Ni2PtAu9 (No. 12); PBEsol; net magnetic moment μ 0.03 Bohr magnetons per atom
Nb2W3Mo2 (No. 166); r2SCAN; net magnetic moment μ 0.00 Bohr magnetons per atom
MgZn2-type BaMg2; revTPSS; net magnetic moment μ 0.00 Bohr magnetons per atom
Hf2CoB2 (P4/mbm); r2SCAN; net magnetic moment μ 0.26 Bohr magnetons per atom
Ni2Pd5Pt2 (C2/m); r2SCAN; net magnetic moment μ 0.48 Bohr magnetons per atom
Cr3CoSn2 (No. 99); r2SCAN (remark: doubtful); net magnetic moment μ 0.81 Bohr magnetons per atom
LaIrBiO6 (No. 149); PBEsol+U; net magnetic moment μ 0.11 Bohr magnetons per atom
TcTe3O8 (No. 206); r2SCAN; net magnetic moment μ 0.00 Bohr magnetons per atom